Formula, Space group, Theory, Energy relative to the rock-salt phase [meV per atom]
cubic BiTe (bismuth telluride), F-43m, PET-MAD-S 1.6 (machine-learned potential), 385.7
RbI, F-43m, r2SCAN meta-GGA, 136.7